Cr3Co3B8 in Pmm2, no. 25 by DFT (r2SCAN) -> Cr 3d partial density of states at the Fermi level per eV per Cr atom 0.92, Co 3d partial density of states at the Fermi level per eV per Co atom 0.62, B 2p partial density of states at the Fermi level per eV per B atom 0.076